Simulation summary

1. HfOS (P213): rev-vdW-DF2 magnetic moment 0.00 μB/atom
2. VCr4Al2C3 (R-3m), no spin: r2SCAN meta-GGA shear modulus 142 GPa, Young's modulus 350 GPa
3. cubic InS (Fm-3m): DFT (PBEsol) density 5.60 g/cm³, states at Fermi level 0.52 per eV per atom [measured: InS (Pnnm): density 5.18 g/cm³]
4. Na6AuBi2 (P63/mcm): r2SCAN meta-GGA formation energy -0.31 eV/atom
5. orthorhombic ZrWGe (Ima2), at the lattice parameters of ZrWSi: MS2 density of states within about 0.2 eV of the Fermi level 0.513 states/eV per atom
6. β-Sn (I41/amd): DFT (PBEsol) lattice constant a 5.793 Å, lattice constant c 3.205 Å, density 7.331 g/cm³, mean distance to the nearest neighbour 3.005 Å, mean distance from Sn to its 6 nearest neighbours 3.072 Å [measured: a = 5.82, c = 3.17 Å (white, tetragonal), density 7.3 g/cm³ (white tin, 293 K)]
7. cubic Cs$_{2}$TeI$_{6}$ (Fm-3m), under an applied pressure of 1 GPa: DFT (PBEsol) lowest optical phonon at the zone centre (negative if imaginary) 14.71 cm⁻¹
8. Li3Ni4SbO8 (C2/m): r2SCAN+U magnetic moment 0.25 μB/atom
9. monoclinic Na$_{2}$NiIO$_{6}$ (P2$_{1}$/c): r2SCAN+U density 4.92 g/cm³, energy above competing phases 110 meV/atom, states at Fermi level 0.64 per eV per atom
10. Lu3NiOs5 (P-3m1): DFT (PBE) density 16.49 g/cm³, energy above competing phases 21 meV/atom, cohesive energy 6.94 eV/atom, states at Fermi level 0.77 per eV per atom
11. rhombohedral GaAl(BO$_{3}$)$_{2}$ (R-3): an optimally tuned hybrid with spin-orbit coupling calculated band gap 8.58 eV
12. hexagonal PtAg (P-6m2): r2SCAN meta-GGA magnetic moment 0.00 μB/atom
13. orthorhombic NaTmHg$_{4}$Tl$_{2}$ (Amm2): a learned potential, quasi-harmonic to first order, on a structure that the potential relaxed and DFT didn't mean linear thermal expansion at 300 K by a learned potential 30.2 10⁻⁶/K, mean Grüneisen parameter at 300 K by a learned potential 2.58, thermal pressure coefficient at 300 K by a learned potential 4.55 MPa/K, thermal expansion along a at 300 K by a learned potential 48.8 10⁻⁶/K, thermal expansion along b at 300 K by a learned potential 12.2 10⁻⁶/K, thermal expansion along c at 300 K by a learned potential 29.7 10⁻⁶/K
14. cubic Ti$_{3}$CdN (Pm-3m): DFT (PBEsol) calculated band gap 0.00 eV
15. Cs3GaTe3 (P63/m): r2SCAN meta-GGA density 3.59 g/cm³, cohesive energy 2.73 eV/atom
16. orthorhombic MgZn$_{2}$O$_{3}$ (Cmc2$_{1}$), -3% equibiaxial strain in (001): DFT (PBE) energy relative to the unstrained cell 15.27 meV/atom, mean in-plane stress, positive in tension -6.659 GPa